r2SCAN+D3(BJ) run on magnesium molybdate (C2/c), two-dimensional (2D) nanosheet, 2 ML finished: energy of cleavage = 0.4 J m⁻²
r2SCAN+D3(BJ)-ATM run on niobium tungsten molybdenum selenide (NbWMoSe6) (Cm), two-dimensional (2D) nanosheet, thickness 1 layer finished: energy of cleavage = 0.4 J m⁻²
PET-OMat-S+D3(BJ) (machine-learned potential) run on GeSSe (P2_1/c), two-dimensional (2D) nanosheet, 2 ML finished: energy of cleavage = 0.3 J m⁻²
LDA run on CaGe2P2 (R-3m), two-dimensional (2D) nanosheet, 2 ML finished: energy of cleavage = 0.9 J m⁻²
MACE-MPA-0+D3(BJ) (machine-learned potential) run on scandium(III) iodide (R-3), two-dimensional (2D) nanosheet, 3 ML finished: energy of cleavage = 0.3 J m⁻²
r2SCAN+D3(BJ) run on ErSeI (Pmmn), sheet, 2 layers (remark: not the ground state; doubtful: the cells may be in different spin or electronic states, so their differences needn't come from the stated change) finished: energy of cleavage = -0.7 J m⁻²
HSE06+D3 run on ordered ZrSnS3.5Se0.5 (Pm), two-dimensional (2D) nanosheet, 2 ML finished: energy of cleavage = 0.2 J m⁻²
HSE06+D3 run on SnGeSSe3 (P21/m), sheet, 1 layer finished: energy of cleavage = 0.2 J m⁻²
HSE06+D3 run on Sb6S3Se2Te4 (Cm), two-dimensional (2D) nanosheet, 2 ML finished: energy of cleavage = 0.2 J m⁻²
r2SCAN+D3(BJ) run on Hf3Zr2S9Te (Cm), sheet, 2 layers finished: energy of cleavage = 0.3 J m⁻²
PET-OMAD-S+D3(BJ) (machine-learned potential) run on magnesium aluminum selenide (Mg2Al2Se5) (P-3m1), two-dimensional (2D) nanosheet, 2 ML finished: energy of cleavage = 0.4 J m⁻²
PET-MAD-S 1.6+D3(BJ) (machine-learned potential) run on ZnTe (R-3m), sheet, 1 layer finished: energy of cleavage = 0.3 J m⁻²
r2SCAN+D3(BJ) run on niobium tungsten tin sulfide (NbWSnS6) (Cm), two-dimensional (2D) nanosheet, thickness 1 layer finished: energy of cleavage = 0.4 J m⁻²
r2SCAN+D3(BJ) run on HfSeHBr (R3m), two-dimensional (2D) nanosheet, 3 ML finished: energy of cleavage = 0.5 J m⁻²
rVV10 run on uranium difluoride dioxide (R-3m), two-dimensional (2D) nanosheet, 2 ML finished: energy of cleavage = 0.3 J m⁻²
HSE06+D3 run on ReSTe (P-1), two-dimensional (2D) nanosheet, 2 ML finished: energy of cleavage = 0.3 J m⁻²